DFT results

According to HSE06 with spin–orbit coupling, conduction electrons in AgPSe<sub>3</sub> in C2/m has a peak thermoelectric power factor per relaxation time at 300 K for a thermopower magnitude of 100 μV/K or more of 17 ×10¹⁰ W/(m K² s).
According to HSE06 with spin–orbit coupling, electrons in perovskite CaZrS3 in Pnma has a maximum power factor divided by relaxation time at 300 K of 25 ×10¹⁰ W/(m K² s), a maximum power factor divided by relaxation time at 600 K of 53 ×10¹⁰ W/(m K² s) and a maximum power factor divided by relaxation time at 900 K of 77 ×10¹⁰ W/(m K² s).
At the HSE06 with spin–orbit coupling level, p-type conduction in GaMg<sub>2</sub>CuSe<sub>4</sub> in I-42m shows a peak thermoelectric power factor per relaxation time at 300 K for a thermopower magnitude of 100 μV/K or more of 10 ×10¹⁰ W/(m K² s).
At the r²SCAN with spin–orbit coupling level, p-type conduction in Ruddlesden-Popper HfSr<sub>2</sub>O<sub>4</sub> in I4/mmm shows a maximum power factor divided by relaxation time at 300 K of 22 ×10¹⁰ W/(m K² s), a maximum power factor divided by relaxation time at 600 K of 39 ×10¹⁰ W/(m K² s) and a maximum power factor divided by relaxation time at 900 K of 45 ×10¹⁰ W/(m K² s).
According to r²SCAN with spin–orbit coupling, p-type conduction in rock-salt TbSb (remark: The undoped crystal's own electrons and holes change the coefficient by 10 μV/K or more up to 10²¹ per cm³ at 300 K, up to 10²¹ at 600 K and up to 10²¹ at 900 K, and the second set's often at heavier doping and lower temperature too. Those values, of which some even have their sign reversed, hang on the overlap, and on giving electrons and holes the same relaxation time. r2SCAN can close a real gap. In the DFT code and without spin-orbit coupling, HSE06 gives these bands no gap) has a maximum power factor divided by relaxation time at 300 K of 0.094 ×10¹⁰ W/(m K² s), a maximum power factor divided by relaxation time at 600 K of 0.49 ×10¹⁰ W/(m K² s) and a maximum power factor divided by relaxation time at 900 K of 1.4 ×10¹⁰ W/(m K² s).
At the HSE06 with spin–orbit coupling level, holes in ScPtBi in F-43m shows a maximum power factor divided by relaxation time at 300 K of 3.7 ×10¹⁰ W/(m K² s), a maximum power factor divided by relaxation time at 600 K of 10 ×10¹⁰ W/(m K² s) and a maximum power factor divided by relaxation time at 900 K of 21 ×10¹⁰ W/(m K² s).
At the r²SCAN with spin–orbit coupling level, p-type conduction in GaSiO<sub>3</sub> in P-31m shows a maximum power factor divided by relaxation time at 300 K of 7.3 ×10¹⁰ W/(m K² s), a maximum power factor divided by relaxation time at 600 K of 25 ×10¹⁰ W/(m K² s) and a maximum power factor divided by relaxation time at 900 K of 46 ×10¹⁰ W/(m K² s).
At the r²SCAN with spin–orbit coupling level, p-type conduction in SrLiSb in Pnma (remark: The undoped crystal's own electrons and holes change the coefficient by 10 μV/K or more up to 10¹⁸ per cm³ at 900 K, and the second set's often at heavier doping and lower temperature too. Those values hang on the gap, and on giving electrons and holes the same relaxation time. r2SCAN usually makes a gap too narrow. HSE06 gives these bands a gap of 1.01 eV) shows a peak thermoelectric power factor per relaxation time at 300 K for a thermopower magnitude of 100 μV/K or more of 2.9 ×10¹⁰ W/(m K² s).